DFT results

When n-type carriers in H5 Pt1 Rb3 (P4/mbm) is calculated with HSE06 + spin-orbit coupling, the Seebeck coefficient (1e+18 cm⁻³ doping, 900 K) is -734 μV K⁻¹, the Seebeck coefficient (1e+19 cm⁻³ doping, 900 K) is -536 μV K⁻¹, the Seebeck coefficient (1e+20 cm⁻³ doping, 900 K) is -338 μV K⁻¹ and the Seebeck coefficient (1e+21 cm⁻³ doping, 900 K) is -141 μV K⁻¹.
We ran r2SCAN + spin-orbit coupling on positive charge carriers (holes) in silver tetrathioarsenate (P-43n) (remark: The undoped crystal's own electrons and holes change the coefficient by 10 μV/K or more up to 10¹⁸ per cm³ at 600 K and up to 10¹⁹ at 900 K, and the second set's often at heavier doping and lower temperature too. Those values, of which some even have their sign reversed, hang on the gap, and on giving electrons and holes the same relaxation time. r2SCAN usually makes a gap too narrow. HSE06 gives these bands a gap of 1.38 eV) and found that its Seebeck coefficient (1e+18 cm⁻³ doping, 900 K) is -118 μV K⁻¹, its Seebeck coefficient (1e+19 cm⁻³ doping, 900 K) is 456 μV K⁻¹, its Seebeck coefficient (1e+20 cm⁻³ doping, 900 K) is 374 μV K⁻¹ and its Seebeck coefficient (1e+21 cm⁻³ doping, 900 K) is 178 μV K⁻¹.
When positive charge carriers (holes) in sodalite-type Sr$_{4}$Al$_{6}$O$_{12}$S is calculated with HSE06 + spin-orbit coupling (remark: The holes are so heavy that they may hop rather than move in bands, which the calculation assumes), the Seebeck coefficient (1e+18 cm⁻³ doping, 900 K) is 821 μV K⁻¹, the Seebeck coefficient (1e+19 cm⁻³ doping, 900 K) is 622 μV K⁻¹, the Seebeck coefficient (1e+20 cm⁻³ doping, 900 K) is 424 μV K⁻¹ and the Seebeck coefficient (1e+21 cm⁻³ doping, 900 K) is 220 μV K⁻¹.
When positive charge carriers (holes) in Be2 O7 Rb2 Si2 (Pnn2) is calculated with HSE06 + spin-orbit coupling, the Seebeck coefficient (1e+18 cm⁻³ doping, 900 K) is 825 μV K⁻¹, the Seebeck coefficient (1e+19 cm⁻³ doping, 900 K) is 627 μV K⁻¹, the Seebeck coefficient (1e+20 cm⁻³ doping, 900 K) is 429 μV K⁻¹ and the Seebeck coefficient (1e+21 cm⁻³ doping, 900 K) is 236 μV K⁻¹.
When positive charge carriers (holes) in Ag3 In1 O8 P2 (C2/m) is calculated with r2SCAN + spin-orbit coupling, the Seebeck coefficient (1e+18 cm⁻³ doping, 900 K) is 790 μV K⁻¹, the Seebeck coefficient (1e+19 cm⁻³ doping, 900 K) is 593 μV K⁻¹, the Seebeck coefficient (1e+20 cm⁻³ doping, 900 K) is 394 μV K⁻¹ and the Seebeck coefficient (1e+21 cm⁻³ doping, 900 K) is 192 μV K⁻¹.
When holes in TaVO5 (P21/c) is calculated with HSE06, the Seebeck coefficient (1e+18 cm⁻³ doping, 900 K) is 784 μV K⁻¹, the Seebeck coefficient (1e+19 cm⁻³ doping, 900 K) is 585 μV K⁻¹, the Seebeck coefficient (1e+20 cm⁻³ doping, 900 K) is 387 μV K⁻¹ and the Seebeck coefficient (1e+21 cm⁻³ doping, 900 K) is 189 μV K⁻¹.
When n-type carriers in ordered Mg$_{0.2}$Hg$_{0.8}$S (I-4m2) is calculated with HSE06 + spin-orbit coupling, the Seebeck coefficient (1e+18 cm⁻³ doping, 900 K) is -369 μV K⁻¹, the Seebeck coefficient (1e+19 cm⁻³ doping, 900 K) is -188 μV K⁻¹ and the Seebeck coefficient (1e+20 cm⁻³ doping, 900 K) is -63 μV K⁻¹.
When positive charge carriers (holes) in Al1 Cu2 In1 Te4 (I-42m) is calculated with r2SCAN + spin-orbit coupling (remark: The undoped crystal's own electrons and holes change the coefficient by 10 μV/K or more up to 10¹⁸ per cm³ at 600 K and up to 10¹⁹ at 900 K, and the second set's often at heavier doping and lower temperature too. Those values, of which some even have their sign reversed, hang on the gap, and on giving electrons and holes the same relaxation time. r2SCAN usually makes a gap too narrow. HSE06 gives these bands a gap of 1.00 eV), the Seebeck coefficient (1e+18 cm⁻³ doping, 900 K) is -69 μV K⁻¹, the Seebeck coefficient (1e+19 cm⁻³ doping, 900 K) is 319 μV K⁻¹, the Seebeck coefficient (1e+20 cm⁻³ doping, 900 K) is 239 μV K⁻¹ and the Seebeck coefficient (1e+21 cm⁻³ doping, 900 K) is 109 μV K⁻¹.
We ran r2SCAN + spin-orbit coupling on n-type carriers in aluminum orthotantalate (Pnc2) (remark: The electrons are so heavy that they may hop rather than move in bands, which the calculation assumes) and found that its Seebeck coefficient (1e+18 cm⁻³ doping, 900 K) is -865 μV K⁻¹, its Seebeck coefficient (1e+19 cm⁻³ doping, 900 K) is -667 μV K⁻¹, its Seebeck coefficient (1e+20 cm⁻³ doping, 900 K) is -468 μV K⁻¹ and its Seebeck coefficient (1e+21 cm⁻³ doping, 900 K) is -270 μV K⁻¹.
We ran HSE06 + spin-orbit coupling on n-type carriers in ε-oxovanadium(V) phosphate (Cc) and found that its Seebeck coefficient (1e+18 cm⁻³ doping, 900 K) is -809 μV K⁻¹, its Seebeck coefficient (1e+19 cm⁻³ doping, 900 K) is -610 μV K⁻¹, its Seebeck coefficient (1e+20 cm⁻³ doping, 900 K) is -412 μV K⁻¹ and its Seebeck coefficient (1e+21 cm⁻³ doping, 900 K) is -217 μV K⁻¹.
When positive charge carriers (holes) in O1 Sr2 Te1 (P4/nmm) is calculated with HSE06 + spin-orbit coupling, the Seebeck coefficient (1e+18 cm⁻³ doping, 900 K) is 680 μV K⁻¹, the Seebeck coefficient (1e+19 cm⁻³ doping, 900 K) is 482 μV K⁻¹, the Seebeck coefficient (1e+20 cm⁻³ doping, 900 K) is 286 μV K⁻¹ and the Seebeck coefficient (1e+21 cm⁻³ doping, 900 K) is 120 μV K⁻¹.
When n-type carriers in O20 Sn3 Ti7 (Cmmm) is calculated with r2SCAN + spin-orbit coupling, the Seebeck coefficient (1e+18 cm⁻³ doping, 900 K) is -686 μV K⁻¹, the Seebeck coefficient (1e+19 cm⁻³ doping, 900 K) is -488 μV K⁻¹, the Seebeck coefficient (1e+20 cm⁻³ doping, 900 K) is -294 μV K⁻¹ and the Seebeck coefficient (1e+21 cm⁻³ doping, 900 K) is -128 μV K⁻¹.